Computed values

When Sr2ScSbO6 (space group P21/c) (temperature: 300) is calculated with Boltzmann equation in the hybrid HSE06, the average lattice thermal conductivity at room temperature from the Boltzmann transport equation (HSE06) is 3.64 W m-1 K-1, the HSE06 Boltzmann-transport lattice thermal conductivity κ_l along the poorest-conducting direction at room temperature is 3.53 W m-1 K-1, the κ_ph anisotropy ratio (max/min, 300 K, HSE06-BTE) is 1.08, the average phonon linewidth-to-frequency ratio at room temperature from the Boltzmann transport equation with HSE06 is 2.48 % and the fractional contribution of the wave-like channel to κ_ph at room temperature (BTE, HSE06 force constants) is 13.66 %.
We ran Boltzmann equation in the hybrid HSE06 on BaMn2O(PO4)2 (space group C2) (temperature: 300) (remark: without scattering by spins) and found that its average lattice thermal conductivity at room temperature from the Boltzmann transport equation (HSE06) is 2.74 W m-1 K-1, its HSE06 Boltzmann-transport lattice thermal conductivity κ_l along the poorest-conducting direction at room temperature is 1.29 W m-1 K-1 and its κ_ph anisotropy ratio (max/min, 300 K, HSE06-BTE) is 3.30.
When InVO4 (space group Cmcm) (temperature: 300) is calculated with Boltzmann equation in the hybrid HSE06, the average lattice thermal conductivity at room temperature from the Boltzmann transport equation (HSE06) is 11.29 W m-1 K-1, the κ_L along the lowest-κ_L direction (HSE06, 300 K) is 8.92 W m-1 K-1, the lattice thermal conductivity anisotropy κ_max/κ_min at room temperature (HSE06) is 1.6, the mean phonon Γ/ω (HSE06, 300 K) is 1.7 % and the fractional contribution of the wave-like channel to κ_ph at room temperature (BTE, HSE06 force constants) is 2.03 %.